Calculated properties

We ran DFT (r2SCAN) on Ca2YMg2 [Cmmm] and found that its Vzz at the Mg nucleus is 0.24 ×10²¹ V/m², its EFG asymmetry parameter η at the Mg site is 0.32, its size of the Mg NMR quadrupolar coupling CQ is 1.16 MHz and its highest Mg NQR frequency is 0.341 MHz.

When ordered Ba3PtI0.5Br1.5 [C2/m, No. 12] is calculated with r2SCAN+rVV10, the Vzz at the I nucleus is 3.59 ×10²¹ V/m², the EFG asymmetry parameter η at the I site is 0.30, the size of the I NMR quadrupolar coupling CQ is 59.7 MHz and the highest I NQR frequency is 17.6 MHz.

When MnSnWO6 [P-31c, No. 163] is calculated with r2SCAN+U, the Vzz at the W nucleus is 12.8 ×10²¹ V/m², the EFG asymmetry parameter η at the W site is 0.00, the Vzz at the O nucleus is -4.25 ×10²¹ V/m², the EFG asymmetry parameter η at the O site is 0.68, the size of the O NMR quadrupolar coupling CQ is 2.63 MHz and the highest O NQR frequency is 0.734 MHz.

We ran DFT (r2SCAN) on AgSbF6 (silver hexafluoroantimonate(V)) [Fm-3m, No. 225] and found that its Vzz at the Ag nucleus is 0.00 ×10²¹ V/m², its Vzz at the Sb nucleus is 0.00 ×10²¹ V/m², its Vzz at the F nucleus is 17.2 ×10²¹ V/m² and its EFG asymmetry parameter η at the F site is 0.00.